F3V (R-3c) by r2SCAN+U+rVV10 -> unit cell volume (hexagonal axes) 287.0 Å³, number of atoms in the cell 24, volume per atom 11.96 Å³
As4K3Mn2Ta (Cm) by r2SCAN+rVV10 -> unit cell volume (Z = 2) 539.4 Å³, volume per atom 26.97 Å³
BaCaSi (Pnma) by vdW-DF-cx -> unit cell volume (12 atoms) 381.0 Å³, volume per atom 31.75 Å³
Cr2InY2 (Cmmm) by r2SCAN -> unit cell volume 216.6 Å³, number of atoms in the cell 10
F3In (Pm-3m) by AM05 -> unit cell volume (Z = 1) 73.13 Å³, volume per atom 18.28 Å³
InSnP14 (Pnma) by r2SCAN -> unit cell volume (64 atoms) 1435 Å³
Ir8PdPt (P4/m) by r2SCAN -> unit cell volume 143.5 Å³, number of atoms in the cell 10
Hg4SSeTe2 (Fmm2) by r2SCAN -> unit cell volume (32 atoms) 1012 Å³
O6Sn2Sr2V (Cmce) by PBE+U -> unit cell volume 711.9 Å³, number of atoms in the cell 44
HfN3Ti2 (Immm) by PBE -> unit cell volume (12 atoms) 125.2 Å³
Ni3Zn3GaAs (Amm2) by PBEsol -> unit cell volume 202.4 Å³, number of atoms in the cell 16
CoGeRuSi (Pmn2_1) by SevenNet-0 (machine-learned potential) -> unit cell volume 107.8 Å³, number of atoms in the cell 8
Cl12Fe3Rb4 (R-3m) by r2SCAN+U+rVV10 -> unit cell volume (hexagonal axes) 1476 Å³, number of formula units Z 3
Cl6CsSnTl (F-43m) by r2SCAN+rVV10 -> unit cell volume 1023 Å³, number of atoms in the cell 36
LaRuNAs (P4/nmm) by optB86b-vdW -> unit cell volume 138.4 Å³, number of atoms in the cell 8, volume per atom 17.30 Å³
CuLu3Se7Si (P6_3) by r2SCAN -> unit cell volume (Z = 2) 538.1 Å³
Xe (Fm-3m) by SCAN+rVV10 -> unit cell volume 233.5 Å³, number of atoms in the cell 4, volume per atom 58.38 Å³
Pb3Nb4O13 (R3m) by r2SCAN -> unit cell volume (hexagonal axes) 898.2 Å³, number of atoms in the cell 60, volume per atom 14.97 Å³
SiSb4 (R-3) by r2SCAN+rVV10 -> unit cell volume (hexagonal axes, 210 atoms) 6012 Å³
K2NiF4-type HfO4Sr2 by r2SCAN -> unit cell volume (Z = 2) 213.2 Å³, volume per atom 15.23 Å³
As2Ga5PSb2 (Imm2) by PET-OMat-S (machine-learned potential) -> unit cell volume 510.2 Å³, number of formula units Z 2
D022 Pt3V by revPBE -> unit cell volume (8 atoms) 121.4 Å³
ordered ZnS0.5Se0.5 (P-4m2) by r2SCAN+rVV10 -> unit cell volume 83.58 Å³, number of atoms in the cell 4, volume per atom 20.89 Å³
ordered Zn0.5Cd0.5At2 (P2/m) by rev-vdW-DF2 -> unit cell volume (6 atoms) 230.5 Å³
V3ReFeSb (Amm2) by r2SCAN -> unit cell volume 377.8 Å³, number of atoms in the cell 24
AlC2Ti (P-6m2) by r2SCAN -> unit cell volume (Z = 1) 46.96 Å³
K2Sn2S5 (C2/c) by HSE06+D3 -> unit cell volume 904.7 Å³, number of formula units Z 4, volume per atom 25.13 Å³
F3MoNa3O3 (R3) by r2SCAN -> unit cell volume (hexagonal axes, Z = 3) 391.1 Å³
AsCu3Te4 (I-42m) by PET-OMat-S (machine-learned potential) -> unit cell volume (Z = 2) 434.7 Å³
β-La by r2SCAN -> unit cell volume 147.7 Å³, number of atoms in the cell 4, volume per atom 36.92 Å³
CaN2Zn2 (P-3m1) by r2SCAN -> unit cell volume 61.25 Å³, number of atoms in the cell 5
Al4S2SiSn (I-4) by mBEEF -> unit cell volume 369.5 Å³, number of atoms in the cell 16